First-principles data

1. SrRu₂GeAs (space group #107): r²SCAN volume of the unit cell 192.2 Å³, number of formula units Z 2, volume per atom 19.22 Å³
2. TlSrSeBr (space group #160): r2SCAN+rVV10 volume of the unit cell (hexagonal axes, Z = 3) 405.4 Å³, volume per atom 33.78 Å³
3. LaIn2BiTe2S2 (space group P2/m): PET-OMat-S (machine-learned potential) volume of the unit cell (8 atoms) 263.9 Å³, volume per atom 32.98 Å³
4. Ba₂FeAgO₆ (space group #225): HSE (remark: not the ground state) volume of the unit cell 520.4 Å³, number of atoms in the cell 40, volume per atom 13.01 Å³
5. Sc2MoO6 (space group I-42m): r²SCAN volume of the unit cell 218.1 Å³, number of atoms in the cell 18
6. Zn₄SSe₂Te (space group #115): PET-MAD-S 1.6 (machine-learned potential) volume of the unit cell 186.1 Å³, number of atoms in the cell 8
7. Ge₇Si (space group #156): optB88-vdW volume of the unit cell (8 atoms) 192.1 Å³
8. WMoO6 (space group P21/m): GGA-PBEsol volume of the unit cell 223.5 Å³, number of formula units Z 2